{"formula": "Ba2LaGaS5", "sg": "Ima2", "xc": "r2SCAN+rVV10", "unit cell volume (Z = 4) [Å³]": 916.2, "volume per atom [Å³]": 25.45}
{"formula": "Sn3CGe2", "sg": "F222", "xc": "DFT (PBEsol)", "unit cell volume (Z = 4) [Å³]": 572.0}
{"formula": "monoclinic Ni3Co2", "sg": "C2/c", "xc": "MACE-MPA-0 (machine-learned potential)", "unit cell volume (20 atoms) [Å³]": 218.6}
{"formula": "Ti2Ge", "sg": "P-62m", "xc": "MACE-MPA-0 (machine-learned potential)", "unit cell volume [Å³]": 145.0, "number of atoms in the cell": 9}
{"formula": "tetragonal La2Rh2In", "sg": "P4/mbm", "xc": "RPBE", "unit cell volume (Z = 2) [Å³]": 243.8}
{"formula": "tetragonal Mg5PdCu4", "sg": "P4/mmm", "xc": "DFT (PBEsol)", "unit cell volume [Å³]": 151.7, "number of atoms in the cell": 10}
{"formula": "TaW4MoN6", "sg": "P-6m2", "xc": "DFT (PBEsol)", "unit cell volume [Å³]": 122.0, "number of atoms in the cell": 12}
{"formula": "Cu14MgHg6In13BS35", "sg": "P1", "xc": "r2SCANh", "unit cell volume (Z = 1) [Å³]": 1508}
{"formula": "trigonal Fe2Co3Si", "sg": "P-3m1", "xc": "r2SCAN meta-GGA", "unit cell volume (6 atoms) [Å³]": 66.99}
{"formula": "tetragonal Y2Pd2Pt4P", "sg": "I4/mmm", "xc": "r2SCAN meta-GGA", "unit cell volume (Z = 2) [Å³]": 317.3}
{"formula": "tetragonal LaAl4", "sg": "I4/mmm", "xc": "PET-OMat-S (machine-learned potential)", "unit cell volume (Z = 2) [Å³]": 213.0, "volume per atom [Å³]": 21.30}
{"formula": "rhombohedral YNi2TaO6", "sg": "R3", "xc": "CHGNet 0.3.0 (machine-learned potential)", "unit cell volume (hexagonal axes, Z = 3) [Å³]": 353.5, "volume per atom [Å³]": 11.78}
{"formula": "hexagonal HoPtIn", "sg": "P-62m", "xc": "r2SCAN meta-GGA", "unit cell volume (Z = 3) [Å³]": 192.0}
{"formula": "cubic Sr4Au4BiSb3", "sg": "P-43m", "xc": "r2SCAN+SOC", "unit cell volume (Z = 1) [Å³]": 348.1}
{"formula": "tetragonal BaZnGa2Al", "sg": "I-4m2", "xc": "r2SCAN meta-GGA", "unit cell volume [Å³]": 220.9, "number of atoms in the cell": 10}
{"formula": "cubic Ba2CrPuO6", "sg": "Fm-3m", "xc": "r2SCAN+U", "unit cell volume [Å³]": 569.2, "number of formula units Z": 4}
{"formula": "tetragonal CaAl4", "sg": "I4/mmm", "xc": "r2SCAN meta-GGA", "unit cell volume [Å³]": 210.3, "number of atoms in the cell": 10, "volume per atom [Å³]": 21.03}
{"formula": "tetragonal HfZrMoAu", "sg": "P4mm", "xc": "HSE06 hybrid DFT", "unit cell volume [Å³]": 75.90, "number of formula units Z": 1}
{"formula": "monoclinic Pb6SSe3Te2", "sg": "Pm", "xc": "PET-OMAD-S (machine-learned potential)", "unit cell volume [Å³]": 354.6, "number of atoms in the cell": 12}
{"formula": "ceria (ceric oxide)", "xc": "DFT-LDA", "unit cell volume (Z = 4) [Å³]": 154.5, "volume per atom [Å³]": 12.87}
{"formula": "cubic KLaSi2O6", "sg": "Fm-3m", "xc": "LC-ωPBE", "unit cell volume (Z = 4) [Å³]": 387.2}
{"formula": "rhombohedral HgAlSbTe", "sg": "R3m", "xc": "PET-OMAD-S+D3(BJ) (machine-learned potential)", "unit cell volume (hexagonal axes, 12 atoms) [Å³]": 364.7}
{"formula": "RuSn4", "sg": "P3121", "xc": "r2SCAN meta-GGA", "unit cell volume (Z = 3) [Å³]": 347.0}
{"formula": "orthorhombic TaRh2", "sg": "Cmmm", "xc": "PET-OMAD-S (machine-learned potential)", "unit cell volume (Z = 4) [Å³]": 176.0}